{"compound": "Na5TaO5", "space_group": "C2/c", "method": "DFT-r2SCAN", "rms displacement u_rms of O along [100] at T = 298 K [Å]": 0.092, "r.m.s. amplitude of vibration of oxygen parallel to the b axis at 298 K [Å]": 0.113, "O c-axis RMS displacement at 298 K [Å]": 0.095}